Calculated properties

At the DFT-r2SCAN level, glassy titanium-zirconium (50 at.% Ti and 50 at.% Zr) (remark: a learned potential made the glass) shows a vibrational entropy at 300 K of 4.32 k_B per atom and a zero-point energy of 28.6 meV/atom.
At the r2SCAN+rVV10 level, Hf-La-Al-O-N glass (cation ratio Hf:La:Al = 70:23:7, N/(N+O) = 0.43) (remark: a learned potential made the glass) shows a vibrational entropy at 300 K of 2.63 k_B per atom and a zero-point energy of 64.6 meV/atom.
At the r2SCAN+rVV10 level, SiCaOx glass (Si:Ca = 85:15) (remark: a learned potential made the glass) shows a vibrational entropy at 300 K of 1.82 k_B per atom and a zero-point energy of 99.4 meV/atom.
At the r2SCAN+rVV10 level, Bi0.61Zr0.31Ba0.08Ox glass (remark: a learned potential made the glass; the cells have voids) shows a vibrational entropy at 300 K of 3.18 k_B per atom and a zero-point energy of 54.1 meV/atom.
At the DFT-r2SCAN level, glassy Zr–Ti–Al (63 at.% Zr, 24 at.% Ti and 13 at.% Al) (remark: a learned potential made the glass) shows a vibrational entropy at 300 K of 4.28 k_B per atom and a zero-point energy of 29.3 meV/atom.
At the DFT-r2SCAN level, amorphous Fe77P23 (remark: a learned potential made the glass) shows a vibrational entropy at 300 K of 3.39 k_B per atom and a zero-point energy of 40.3 meV/atom.
At the DFT-r2SCAN level, amorphous Co87Zr7B6 (remark: a learned potential made the glass; some cells are partly ordered) shows a vibrational entropy at 300 K of 3.51 k_B per atom and a zero-point energy of 38.6 meV/atom.
At the r2SCAN+rVV10 level, In-Zn-O glass (cation ratio In:Zn = 76:24) (remark: a learned potential made the glass) shows a vibrational entropy at 300 K of 2.74 k_B per atom and a zero-point energy of 58.9 meV/atom.
At the r2SCAN+rVV10 level, Ge–Sb–Se glass (49 at.% Ge, 12 at.% Sb and 39 at.% Se) (remark: a learned potential made the glass) shows a vibrational entropy at 300 K of 4.81 k_B per atom and a zero-point energy of 26.4 meV/atom.
At the DFT-r2SCAN level, glassy Mo–Al (72 at.% Mo and 28 at.% Al) (remark: a learned potential made the glass; some cells are partly ordered) shows a vibrational entropy at 300 K of 3.58 k_B per atom and a zero-point energy of 37.5 meV/atom.
At the r2SCAN+rVV10 level, amorphous Ge44Si26Se30 (remark: a learned potential made the glass) shows a vibrational entropy at 300 K of 3.96 k_B per atom and a zero-point energy of 37.2 meV/atom.
According to r2SCAN+rVV10, Ti0.49Hf0.28Ta0.23Ox glass (remark: a learned potential made the glass) has a vibrational entropy at 300 K of 2.24 k_B per atom and a zero-point energy of 72.6 meV/atom.
At the DFT-r2SCAN level, glassy Fe–Co–Ta–B (60 at.% Fe, 27 at.% Co, 7 at.% Ta and 6 at.% B) (remark: a learned potential made the glass) shows a vibrational entropy at 300 K of 3.46 k_B per atom and a zero-point energy of 39.4 meV/atom.
According to r2SCAN+rVV10, Ta0.71Y0.29Ox glass (remark: a learned potential made the glass) has a vibrational entropy at 300 K of 2.49 k_B per atom and a zero-point energy of 69.3 meV/atom.
According to r2SCAN+rVV10, Ti0.52Si0.3La0.18Ox glass (remark: a learned potential made the glass) has a vibrational entropy at 300 K of 2.12 k_B per atom and a zero-point energy of 80.4 meV/atom.
At the DFT-r2SCAN level, glassy Ta–Mo–Ni (76 at.% Ta, 19 at.% Mo and 5 at.% Ni) (remark: a learned potential made the glass; some cells are partly ordered) shows a vibrational entropy at 300 K of 4.68 k_B per atom and a zero-point energy of 24.8 meV/atom.
At the r2SCAN+rVV10 level, In0.56Sn0.2Mg0.19Si0.05Ox glass (remark: a learned potential made the glass) shows a vibrational entropy at 300 K of 2.44 k_B per atom and a zero-point energy of 66.4 meV/atom.
According to r2SCAN+rVV10, amorphous Zr65Ta29Hf6 oxide (remark: a learned potential made the glass) has a vibrational entropy at 300 K of 2.30 k_B per atom and a zero-point energy of 69.7 meV/atom.
According to r2SCAN+rVV10, Si0.65La0.18Ti0.11Zr0.06Ox glass (remark: a learned potential made the glass) has a vibrational entropy at 300 K of 2.02 k_B per atom and a zero-point energy of 90.6 meV/atom.
At the DFT-r2SCAN level, glassy Co–Zr–Cr (73 at.% Co, 20 at.% Zr and 7 at.% Cr) (remark: a learned potential made the glass) shows a vibrational entropy at 300 K of 3.88 k_B per atom and a zero-point energy of 33.0 meV/atom.
According to r2SCAN+rVV10, InSiOx glass (In:Si = 95:5) (remark: a learned potential made the glass) has a vibrational entropy at 300 K of 2.66 k_B per atom and a zero-point energy of 62.2 meV/atom.
According to r2SCAN+rVV10, Si0.5Na0.35Li0.15Ox glass (remark: a learned potential made the glass) has a vibrational entropy at 300 K of 2.12 k_B per atom and a zero-point energy of 87.2 meV/atom.
According to r2SCAN+rVV10, amorphous In93Zn7 oxide (remark: a learned potential made the glass) has a vibrational entropy at 300 K of 2.73 k_B per atom and a zero-point energy of 59.3 meV/atom.
According to r2SCAN+rVV10, Al0.62B0.2Si0.11Ca0.07Ox glass (remark: a learned potential made the glass) has a vibrational entropy at 300 K of 1.64 k_B per atom and a zero-point energy of 99.0 meV/atom.
At the r2SCAN+rVV10 level, tin gallium indium oxide glass (Sn0.75Ga0.16In0.09O1.875) (remark: a learned potential made the glass) shows a vibrational entropy at 300 K of 2.38 k_B per atom and a zero-point energy of 68.6 meV/atom.
According to r2SCAN+rVV10, Ge–Sb–Se glass (16 at.% Ge, 20 at.% Sb and 64 at.% Se) (remark: a learned potential made the glass) has a vibrational entropy at 300 K of 5.08 k_B per atom and a zero-point energy of 25.5 meV/atom.
According to r2SCAN+rVV10, B0.33Si0.31Ca0.27Al0.09Ox glass (remark: a learned potential made the glass) has a vibrational entropy at 300 K of 1.85 k_B per atom and a zero-point energy of 101 meV/atom.
At the r2SCAN+rVV10 level, amorphous Ta51Al31Nb18 oxide (remark: a learned potential made the glass) shows a vibrational entropy at 300 K of 2.23 k_B per atom and a zero-point energy of 76.9 meV/atom.
According to DFT-r2SCAN, glassy Zr–Ti–Si (56 at.% Zr, 33 at.% Ti and 11 at.% Si) (remark: a learned potential made the glass) has a vibrational entropy at 300 K of 4.14 k_B per atom and a zero-point energy of 31.0 meV/atom.
According to r2SCAN+rVV10, Ga–Se–S glass (9 at.% Ga, 82 at.% Se and 9 at.% S) (remark: a learned potential made the glass) has a vibrational entropy at 300 K of 5.09 k_B per atom and a zero-point energy of 26.6 meV/atom.
According to r2SCAN+rVV10, zirconium titanium hafnium oxide glass (Ti/(Zr+Ti+Hf) = 0.21, Hf/(Zr+Ti+Hf) = 0.12) (remark: a learned potential made the glass) has a vibrational entropy at 300 K of 2.23 k_B per atom and a zero-point energy of 69.7 meV/atom.
At the r2SCAN+rVV10 level, Hf-Al-O-N glass (cation ratio Hf:Al = 90:10, N/(N+O) = 0.14) (remark: a learned potential made the glass) shows a vibrational entropy at 300 K of 2.41 k_B per atom and a zero-point energy of 69.5 meV/atom.